BaMgGeS4 (space group P21/m) / r2SCAN+rVV10 / electrons per atom (filled shells, Ba 5p) 6.0 / band centre from the valence band top (filled shells, Ba 5p) -12.70 eV / electrons per atom (filled shells, Ge 4s) 1.2 / band centre from the valence band top (filled shells, Ge 4s) -10.47 eV / electrons per atom (filled shells, Ge 4p) 2.3 / electrons per atom (filled shells, S 3p) 5.0
SrCa2CuF8 (space group P-1) / r2SCAN+U / electrons per atom (filled shells, Cu 3d) 9.1 / band centre from the valence band top (filled shells, Cu 3d) -2.24 eV / electrons per atom (filled shells, F 2p) 5.8 / band centre from the valence band top (filled shells, F 2p) -1.70 eV
ZnSiAs2 (101)/ZnGeP2 (101) interface, coincidence cell 2 / r2SCAN+rVV10 with dielectric-dependent hybrid r2SCAN band edges (remark: not checked against measurements) / valence offset (film less substrate) 0.25 eV / conduction offset (film less substrate) 0.14 eV
orthorhombic ScSeCl (space group Pmmn, No. 59) / r2SCAN+SOC / valence spin splitting 0.00 meV / valence spin splitting coefficient α 0.00 eV Å / conduction spin splitting 0.00 meV / conduction spin splitting coefficient α 0.00 eV Å
Sc4AgAu5 (space group P4/mmm) / r²SCAN / field gradient Vzz (Ag) 2.65 ×10²¹ V/m² / field gradient's asymmetry (Ag) 0.00
monoclinic PbTi3O7 (space group P2_1/m, No. 11), Ti vacancy, on the 2e position, fractional coordinates 0.25, 0.25, 0.66 / r2SCAN with HSE06 band edges (remark: further charges may be stable) / transition level above valence band (+2/0) 0.41 eV / transition level below conduction band (+2/0) 2.91 eV / transition level above valence band (0/-2) 0.55 eV / transition level below conduction band (0/-2) 2.77 eV / transition level above valence band (-2/-4) 0.86 eV / transition level below conduction band (-2/-4) 2.45 eV
Na2CaPuBr8 (space group P2/m) / r2SCAN+rVV10 / hole mass (at 12° from [101]) 7.9 m_e / hole mass (at 8° from [10−1]) 9.5 m_e
tetragonal Cs2NiF5 (space group P4/mmm, No. 123) / r2SCAN+U / gap slope with pressure 26.5 meV/GPa / calculated gap slope with log volume -0.65 eV / calculated least direct gap slope with log volume -0.73 eV / log moment slope with log volume 0.10 / hydrostatic bulk modulus 24.4 GPa
monoclinic Y8Zn2Ga (space group C2/m, No. 12) / r²SCAN / field gradient Vzz (Zn) -4.18 ×10²¹ V/m² / field gradient's asymmetry (Zn) 0.54 / quadrupole coupling size (Zn) 12.3 MHz / highest NQR line (Zn) 3.52 MHz / field gradient Vzz (Ga) 2.48 ×10²¹ V/m² / field gradient's asymmetry (Ga) 0.22
BaPuCl4 (space group C2/c) / r2SCAN+U / site moments (Pu) 5.42 μB
SrNi6Zn6 (space group Immm) / r²SCAN / nearest neighbours (Ni–Zn) 2.44 Å / nearest neighbours (Ni–Ni) 2.47 Å / nearest neighbours (Zn–Zn) 2.54 Å / nearest neighbours (Sr–Zn) 2.87 Å
orthorhombic FeO3 (space group I222, No. 23) / r2SCAN+U / largest altermagnetic splitting 0.30 eV / mean altermagnetic splitting 0.062 eV / lead of the best altermagnetic order over the best other 42.6 meV per magnetic atom